First-principles data

At the HSE06 level, orthorhombic selenium dioxide (#43) shows a cell volume V (24 atoms) of 345.8 Å³. According to r²SCAN, orthorhombic AlCuRu2 (#47) has a cell volume V (4 atoms) of 51.98 Å³. At the r2SCAN+D3(BJ)-ATM level, monoclinic Bi2BaO4 (#12) shows a cell volume V of 541.6 Å³ and a number of atoms in the cell of 28. According to r2SCAN+U, monoclinic VMn5O8 (#12) has a cell volume V (56 atoms) of 648.5 Å³ and a volume per atom of 11.58 Å³. At the r2SCAN+U level, trigonal Ti4Ni15O24 (#164) shows a cell volume V of 433.9 Å³ and a number of atoms in the cell of 43. At the HSE06 level, monoclinic ZnCu2ICl3 (#8) shows a cell volume V (14 atoms) of 351.5 Å³. According to r²SCAN, monoclinic Ge8SnSi (#8) has a cell volume V of 472.4 Å³, a number of atoms in the cell of 20 and a volume per atom of 23.62 Å³. At the PET-OMat-S (machine-learned potential) level, monoclinic Si3GeC2 (#5) shows a cell volume V of 165.4 Å³, a number of formula units Z of 2 and a volume per atom of 13.78 Å³. At the PET-OMat-S (machine-learned potential) level, cubic PtCr2 (#227) shows a cell volume V of 306.8 Å³ and a number of formula units Z of 8. At the r²SCAN level, cubic Zn2IrLi (#225) shows a cell volume V (16 atoms) of 213.6 Å³. According to MACE-MPA-0 (machine-learned potential), MgCd (Pmma) has a cell volume V (4 atoms) of 86.03 Å³ and a volume per atom of 21.51 Å³. At the HSE06 level, WC-type zirconium monosulfide (#187) shows a cell volume V (2 atoms) of 35.13 Å³.